HfBeTe in Cmcm was studied in r2SCAN+rVV10, where its Fermi-level DOS including spin-orbit effects equals 0.20 per eV per atom.
Within hybrid DFT (HSE06), BaCaGe in P4/nmm is found to have a calculated band gap of 0.5 eV.